DFT results

Calculations on the nickel palladium fluoride NiPdF5 (space group #2) with r2SCAN+U yield a principal component of the electric field gradient at the nickel site of 1.12 ×10²¹ V/m², a ηQ(Ni) of 0.70, an abs(CQ) for Ni of 4.40 MHz and a highest zero-field quadrupole resonance frequency of the Ni nuclei of 2.37 MHz. Calculations on Sc4Zr2In3N3 (space group C2/c) with r2SCAN meta-GGA yield a principal component of the electric field gradient at the zirconium site of 3.64 ×10²¹ V/m², a ηQ(Zr) of 0.16, an abs(CQ) for Zr of 15.5 MHz and a highest zero-field quadrupole resonance frequency of the Zr nuclei of 4.62 MHz. With r2SCAN meta-GGA, we obtain for Sc4SnSbN2 (space group P-6m2) a principal component of the electric field gradient at the nitrogen site of 0.13 ×10²¹ V/m², a ηQ(N) of 0.00, an abs(CQ) for N of 0.063 MHz and a highest zero-field quadrupole resonance frequency of the N nuclei of 0.047 MHz. Calculations on TlPSe2S (space group #71) with r2SCAN+rVV10 yield a principal component of the electric field gradient at the thallium site of -1.49 ×10²¹ V/m², a ηQ(Tl) of 0.09, a principal component of the electric field gradient at the phosphorus site of -3.93 ×10²¹ V/m², a ηQ(P) of 0.56, a principal component of the electric field gradient at the selenium site of 44.7 ×10²¹ V/m² and a ηQ(Se) of 0.07. With r2SCAN+U, we obtain for the rubidium sodium cobalt fluoride Rb2NaCoF6 (space group #71) a principal component of the electric field gradient at the rubidium site of -0.59 ×10²¹ V/m², a ηQ(Rb) of 0.66, an abs(CQ) for Rb of 1.92 MHz, a highest zero-field quadrupole resonance frequency of the Rb nuclei of 1.02 MHz, a principal component of the electric field gradient at the sodium site of -0.149 ×10²¹ V/m² and a ηQ(Na) of 0.29. Calculations on the Sr-Mg-Ga compound Sr3MgGa (space group #63) with r2SCAN meta-GGA yield a principal component of the electric field gradient at the magnesium site of -0.21 ×10²¹ V/m², a ηQ(Mg) of 0.05, an abs(CQ) for Mg of 1.01 MHz, a highest zero-field quadrupole resonance frequency of the Mg nuclei of 0.303 MHz, a principal component of the electric field gradient at the gallium site of 1.15 ×10²¹ V/m² and a ηQ(Ga) of 0.28. With r2SCAN meta-GGA, we obtain for BaScB2O6 (space group #15) a principal component of the electric field gradient at the barium site of 6.30 ×10²¹ V/m², a ηQ(Ba) of 0.15, an abs(CQ) for Ba of 36.0 MHz, a highest zero-field quadrupole resonance frequency of the Ba nuclei of 18.1 MHz, a principal component of the electric field gradient at the scandium site of -2.37 ×10²¹ V/m² and a ηQ(Sc) of 0.47. With r2SCAN+rVV10, we obtain for GaBa2GeN (space group #11) a principal component of the electric field gradient at the gallium site of 15.3 ×10²¹ V/m², a ηQ(Ga) of 0.57, an abs(CQ) for Ga of 63.2 MHz, a highest zero-field quadrupole resonance frequency of the Ga nuclei of 33.3 MHz, a principal component of the electric field gradient at the germanium site of 4.42 ×10²¹ V/m² and a ηQ(Ge) of 0.33. Calculations on aramayoite (BiAg3Sb2S6) with r2SCAN meta-GGA yield a principal component of the electric field gradient at the bismuth site of -14.0 ×10²¹ V/m², a ηQ(Bi) of 0.52, an abs(CQ) for Bi of 143 MHz and a highest zero-field quadrupole resonance frequency of the Bi nuclei of 23.2 MHz. Calculations on 1T-Gd2CCl2 with r2SCAN+rVV10 yield a principal component of the electric field gradient at the chlorine site of 0.38 ×10²¹ V/m², a ηQ(Cl) of 0.07, an abs(CQ) for Cl of 0.751 MHz and a highest zero-field quadrupole resonance frequency of the Cl nuclei of 0.376 MHz. Calculations on the zirconium tantalum selenide Zr3TaSe8 (space group #166) with r2SCAN+rVV10 yield a principal component of the electric field gradient at the zirconium site of -3.55 ×10²¹ V/m², a ηQ(Zr) of 0.61, an abs(CQ) for Zr of 15.1 MHz, a highest zero-field quadrupole resonance frequency of the Zr nuclei of 4.26 MHz, a principal component of the electric field gradient at the tantalum site of -12.2 ×10²¹ V/m² and a ηQ(Ta) of 0.00. Calculations on Ag4TeO5 (space group #15) with r2SCAN meta-GGA yield a principal component of the electric field gradient at the tellurium site of -9.15 ×10²¹ V/m² and a ηQ(Te) of 0.78. With r2SCAN+rVV10, we obtain for the mercury indium bromide Hg2InBr (space group #63) a principal component of the electric field gradient at the indium site of -4.82 ×10²¹ V/m², a ηQ(In) of 0.04, an abs(CQ) for In of 90.0 MHz, a highest zero-field quadrupole resonance frequency of the In nuclei of 15.0 MHz, a principal component of the electric field gradient at the bromine site of 0.88 ×10²¹ V/m² and a ηQ(Br) of 0.68. Calculations on the rhodium platinum antimonide Rh4Pt4Sb (space group #139) with r2SCAN meta-GGA yield a principal component of the electric field gradient at the antimony site of -4.87 ×10²¹ V/m², a ηQ(Sb) of 0.00, an abs(CQ) for Sb of 63.9 MHz and a highest zero-field quadrupole resonance frequency of the Sb nuclei of 19.2 MHz. With r2SCAN meta-GGA, we obtain for Na6HCl5 (space group #12) a principal component of the electric field gradient at the hydrogen site of 0.005 ×10²¹ V/m², a ηQ(H) of 0.37, an abs(CQ) for H of 0.0004 MHz and a highest zero-field quadrupole resonance frequency of the H nuclei of 0.0003 MHz. With r2SCAN meta-GGA, we obtain for Ti2Ni2Rh (space group P4/mbm) a principal component of the electric field gradient at the titanium site of 0.38 ×10²¹ V/m², a ηQ(Ti) of 0.74, an abs(CQ) for Ti of 2.27 MHz, a highest zero-field quadrupole resonance frequency of the Ti nuclei of 0.458 MHz, a principal component of the electric field gradient at the nickel site of 7.21 ×10²¹ V/m² and a ηQ(Ni) of 0.43. Calculations on double perovskite ReNiSr2O6 with r2SCAN+U yield a principal component of the electric field gradient at the strontium site of -2.25 ×10²¹ V/m², a ηQ(Sr) of 0.00, an abs(CQ) for Sr of 16.6 MHz, a highest zero-field quadrupole resonance frequency of the Sr nuclei of 2.77 MHz, a principal component of the electric field gradient at the nickel site of 0.30 ×10²¹ V/m² and a ηQ(Ni) of 0.00. With r2SCAN+rVV10, we obtain for the thallium bismuth telluride Tl3BiTe (space group #11) a principal component of the electric field gradient at the bismuth site of -56.4 ×10²¹ V/m², a ηQ(Bi) of 0.24, an abs(CQ) for Bi of 575 MHz, a highest zero-field quadrupole resonance frequency of the Bi nuclei of 95.4 MHz, a principal component of the electric field gradient at the tellurium site of 7.48 ×10²¹ V/m² and a ηQ(Te) of 0.46. Calculations on the calcium gold scandium selenide CaAuScSe3 (space group #11) with r2SCAN meta-GGA yield a principal component of the electric field gradient at the calcium site of 1.31 ×10²¹ V/m², a ηQ(Ca) of 0.57, an abs(CQ) for Ca of 1.29 MHz, a highest zero-field quadrupole resonance frequency of the Ca nuclei of 0.268 MHz, a principal component of the electric field gradient at the scandium site of 0.78 ×10²¹ V/m² and a ηQ(Sc) of 0.86. With r2SCAN meta-GGA, we obtain for the Ti-Ru-Rh compound TiRuRh2 (space group #123) a principal component of the electric field gradient at the titanium site of 0.39 ×10²¹ V/m², a ηQ(Ti) of 0.00, an abs(CQ) for Ti of 2.30 MHz, a highest zero-field quadrupole resonance frequency of the Ti nuclei of 0.494 MHz, a principal component of the electric field gradient at the ruthenium site of -0.43 ×10²¹ V/m² and a ηQ(Ru) of 0.00. With r2SCAN meta-GGA, we obtain for the Hf-Sn compound Hf5Sn3 (space group #193) a principal component of the electric field gradient at the tin site of 10.4 ×10²¹ V/m² and a ηQ(Sn) of 0.92. Calculations on the Cs-Ba-In-Bi compound Cs2BaInBi2 (space group #26) with r2SCAN+rVV10 yield a principal component of the electric field gradient at the barium site of 7.06 ×10²¹ V/m², a ηQ(Ba) of 0.43, an abs(CQ) for Ba of 40.3 MHz, a highest zero-field quadrupole resonance frequency of the Ba nuclei of 20.7 MHz, a principal component of the electric field gradient at the indium site of 6.09 ×10²¹ V/m² and a ηQ(In) of 0.12. Calculations on the potassium lithium protactinium selenide K2Li2PaSe4 (space group #12) with r2SCAN+rVV10 yield a principal component of the electric field gradient at the potassium site of -0.51 ×10²¹ V/m², a ηQ(K) of 0.24, an abs(CQ) for K of 0.746 MHz, a highest zero-field quadrupole resonance frequency of the K nuclei of 0.376 MHz, a principal component of the electric field gradient at the lithium site of -0.033 ×10²¹ V/m² and a ηQ(Li) of 0.86. With r2SCAN+rVV10, we obtain for Ba8Sb5Cl (space group #82) a principal component of the electric field gradient at the chlorine site of 0.117 ×10²¹ V/m², a ηQ(Cl) of 0.00, an abs(CQ) for Cl of 0.231 MHz and a highest zero-field quadrupole resonance frequency of the Cl nuclei of 0.116 MHz. With r2SCAN meta-GGA, we obtain for Ho3ReB7 (space group Cmcm) a principal component of the electric field gradient at the rhenium site of -4.59 ×10²¹ V/m², a ηQ(Re) of 0.12, an abs(CQ) for Re of 215 MHz and a highest zero-field quadrupole resonance frequency of the Re nuclei of 64.4 MHz. With r2SCAN meta-GGA, we obtain for the La-Ir-In compound LaIrIn3 (space group #62) a principal component of the electric field gradient at the lanthanum site of 11.1 ×10²¹ V/m², a ηQ(La) of 0.72, an abs(CQ) for La of 55.2 MHz and a highest zero-field quadrupole resonance frequency of the La nuclei of 11.2 MHz. With r2SCAN meta-GGA, we obtain for the yttrium manganese zinc carbide Y2MnZnC (space group #123) a principal component of the electric field gradient at the zinc site of -0.39 ×10²¹ V/m², a ηQ(Zn) of 0.00, an abs(CQ) for Zn of 1.16 MHz, a highest zero-field quadrupole resonance frequency of the Zn nuclei of 0.347 MHz, a principal component of the electric field gradient at the carbon site of -1.08 ×10²¹ V/m² and a ηQ(C) of 0.00. Calculations on the Sr-In-Ga-Sn compound Sr3InGaSn2 (space group #44) with r2SCAN meta-GGA yield a principal component of the electric field gradient at the indium site of -5.78 ×10²¹ V/m², a ηQ(In) of 0.27, an abs(CQ) for In of 108 MHz, a highest zero-field quadrupole resonance frequency of the In nuclei of 17.9 MHz, a principal component of the electric field gradient at the gallium site of -2.38 ×10²¹ V/m² and a ηQ(Ga) of 0.09. Calculations on the potassium calcium copper chloride KCaCuCl4 (space group #11) with r2SCAN+rVV10 yield a principal component of the electric field gradient at the potassium site of -1.37 ×10²¹ V/m², a ηQ(K) of 0.39, an abs(CQ) for K of 2.00 MHz, a highest zero-field quadrupole resonance frequency of the K nuclei of 1.02 MHz, a principal component of the electric field gradient at the calcium site of 2.28 ×10²¹ V/m² and a ηQ(Ca) of 0.78. Calculations on C7H7N5S (space group C2/c) with r2SCAN+rVV10 yield a principal component of the electric field gradient at the sulfur site of 22.1 ×10²¹ V/m², a ηQ(S) of 0.48, an abs(CQ) for S of 37.1 MHz and a highest zero-field quadrupole resonance frequency of the S nuclei of 19.2 MHz. With r2SCAN meta-GGA, we obtain for V5Al2C3 (space group R-3m) a principal component of the electric field gradient at the aluminum site of -3.44 ×10²¹ V/m², a ηQ(Al) of 0.00, an abs(CQ) for Al of 12.2 MHz and a highest zero-field quadrupole resonance frequency of the Al nuclei of 3.66 MHz. With r2SCAN meta-GGA, we obtain for the zirconium iridium silicide ZrIrSi (space group #62) a principal component of the electric field gradient at the zirconium site of -4.01 ×10²¹ V/m², a ηQ(Zr) of 0.13, an abs(CQ) for Zr of 17.0 MHz, a highest zero-field quadrupole resonance frequency of the Zr nuclei of 5.10 MHz and a principal component of the electric field gradient at the silicon site of 0.61 ×10²¹ V/m².